When a (110)-oriented HfTaMn2 surface (space group P4/mmm) (8.7 Å film) is calculated with PBEsol, the mean NN distance is 2.571 Å, the film thickness measured between the outermost atomic centers is 6.783 Å and the min. internuclear distance is 2.523 Å.
We ran r²SCAN on non-crystalline Si0.42Y0.35Al0.23O1.71 (remark: a learned potential made the glass) and found that its formation energy is -3.280 eV per atom.
We ran r²SCAN+U on SrMg14FeO16 (space group Pmmm) and found that its effective mass of electrons is 0.37 m0.
We ran r²SCAN on fresnoite-type Sr2TiSi2O8 and found that its mass density is 3.81 g cm⁻³.
When Ba2SrBiN (space group P4/mmm) is calculated with r²SCAN+rVV10, the nearest-neighbour bond length d(Sr–N) is 2.63 Å, the nearest-neighbour bond length d(Ba–N) is 2.75 Å and the nearest-neighbour bond length d(Ba–Bi) is 3.80 Å.
We ran PBEsol on TiFe2In (space group P4/mmm) and found that its MAE density (easy axis if positive) is -0.283 MJ/m³, its element-resolved orbital moment for the most magnetic element is 0.028 μ_B, its Voigt-Reuss-Hill Poisson ratio ν_VRH is 0.284, its polycrystalline longitudinal sound velocity is 5.920 km/s, its transverse elastic wave velocity in the polycrystal is 3.250 km/s and its Debye temperature derived from elastic moduli is 453.2 K.
When cobaltous oxide (space group R3m) is calculated with PBEsol+SOC, the magnetic moment is 0.00 μ_B/atom.
When Sc2TaCo (space group Imm2) is calculated with LDA, the average DOS within approximately ±0.2 eV of the Fermi level is 0.964 states/eV per atom and the ⟨vF⟩ is 2.475 10⁵ m/s.
When niobium tetratelluride (space group P4/ncc) is calculated with r²SCAN+rVV10, the calculated energy gap is 0.00 eV. Experiment gives NbTe4 (P4/mcc) a band gap of 0 eV (metallic, no gap).
When Ta7V6 (space group R-3m) is calculated with r²SCAN, the plasma energy ħω_p is 2.49 eV, the rms Fermi velocity ⟨v_F²⟩^(1/2) is 1.84 ×10⁵ m/s, the ρλ is 16.6 ×10⁻¹⁶ Ω m², the minimum unscreened plasma frequency is 2.07 eV, the highest plasma frequency ωp in any direction is 2.68 eV and the best-axis ρλ is 14.8 ×10⁻¹⁶ Ω m².
We ran r²SCAN with HSE06 band edges on a Mn substitutional on Zn (Mn_Zn) in ZnInAlO4 (space group Cmcm) (remark: further charges may be stable) and found that its number of unpaired electrons in the +2 charge state is 3, its number of unpaired electrons in the +1 charge state is 4 and its number of unpaired electrons in the 0 charge state is 5.
When holes in CsCl-type CsBr (space group Pm-3m) is calculated with r²SCAN+SOC, the peak thermoelectric power factor per relaxation time at 300 K is 14 ×10¹⁰ W/(m K² s), the peak thermoelectric power factor per relaxation time at 600 K is 39 ×10¹⁰ W/(m K² s) and the peak thermoelectric power factor per relaxation time at 900 K is 51 ×10¹⁰ W/(m K² s).
When A15 V3Ge (space group Pm-3n) (-1% uniaxial strain along [001]) is calculated with r²SCAN (remark: without LO-TO splitting), the ω_max(Γ) is 289 1/cm.
When CaYSbO (space group P4/nmm) is calculated with r²SCAN, the heat of formation is -2.30 eV per atom.
We ran r²SCAN on a neutral vacancy on the Mg sublattice (V_Mg) in MgGa2SiN4 (space group I-42m) (Mg-rich) and found that its unrelaxed E_form is 7.05 eV and its ΔM_net is 2 μ_B.
When Pt3C (space group P-3) is calculated with r²SCAN, the heat of formation is 0.07 eV per atom.
We ran r²SCAN+rVV10 on AgBi2US6 (space group R3) and found that its effective mass of electrons is 10.00 m0.
We ran r²SCAN on NaBa4B3N6 (space group Im-3m) and found that its calculated minimum vertical gap between the valence and conduction bands is 2.98 eV.
We ran HSE06 on (NH3OH)3PO4 (space group R3c) and found that its calculated energy gap is 7.16 eV.
We ran r²SCAN+SOC on electrons in KMgP (space group P4/nmm) and found that its maximum power factor per unit relaxation time (PF/τ) for Seebeck magnitudes ≥ 100 μV/K at 300 K is 2.0 ×10¹⁰ W/(m K² s) and its maximum power factor per unit relaxation time (PF/τ) for Seebeck magnitudes ≥ 100 μV/K at 600 K is 11 ×10¹⁰ W/(m K² s).
We ran AM05 on Sc2AsS (space group P63/mmc) and found that its average DOS within approximately ±0.2 eV of the Fermi level is 0.458 states/eV per atom.
When C26H24CdF2N8O10 (space group P-1) is calculated with HSE06, the calculated energy gap is 4.17 eV.
When Ni6CuAgAl4 (space group I4/mmm) is calculated with PBEsol+DMFT, the largest persistent d-electron local moment in the paramagnet is 0.069 μ_B, the maximum short-time (τ = 0) d-shell moment is 0.951 μ_B and the effective mass enhancement is 1.251.
We ran r²SCAN on Mn7AuN2 (space group P4/mmm) and found that its heat of formation is -0.41 eV per atom.
When Lu3NiRh2 (space group P4/mmm) is calculated with r²SCAN, the heat of formation is -0.81 eV per atom.
We ran r²SCAN on a (10-1)-oriented Mn2VO5 surface (space group C2/c) and found that its surface energy is 0.79 J/m2.
We ran r²SCAN on Zr6FeGa2 (space group P-62m) and found that its magnetic moment is 0.00 μ_B/atom.
When Tl2NdTbS4 (space group P2/m) is calculated with r²SCAN+rVV10 (remark: 4f levels left out), the energy above the ground-state hull is 4 meV atom⁻¹, the mass density is 6.51 g cm⁻³ and the SOC-corrected formation energy is -1.668 eV per atom.
We ran r²SCAN on the (100) surface of Mn4As3 (space group C2/m) (ending in Mn over As) and found that its WF is 3.98 eV.
We ran r²SCAN+rVV10 shifted to the HSE06 gap on C14H14CoN8O2 (space group P21/c) and found that its n (λ = 589 nm, E at 39° to c) is 1.63, its index of refraction at 35° to the a-axis for a wavelength of 589 nm is 1.99 and its index of refraction for b-polarized light (589 nm) is 2.12.
When La2CdO2S2 (space group P42/nmc) is calculated with r²SCAN, the r2SCAN band gap without spin-orbit coupling is 2.91 eV.
We ran r²SCAN on IrZnBi (space group I4/mmm) and found that its bare conduction-electron plasma energy Ep is 4.68 eV, its smallest principal value of unscreened ħω_p is 4.23 eV, its lowest plasmon energy is 16.78 eV, its localized surface plasmon resonance quality factor −ε1/ε2 at 633 nm is 0.17, its αs (opaque sample) is 39 % and its daylight transmission at 10 nm thickness is 21 %.